First-principles data

* MnCe₂O₂S₂ (C2/m): r²SCAN calculated band-gap energy 0.6 eV
* triclinic Au$_{4}$Cu$_{7}$Ge (P-1, triclinic): r²SCAN calculated band-gap energy 0.0 eV
* SnTaO4 (C2/c): r2SCAN+rVV10 calculated band-gap energy 2.5 eV
* trigonal UBaTlBr$_{6}$ (P-31c, trigonal): HSE calculated band-gap energy 3.0 eV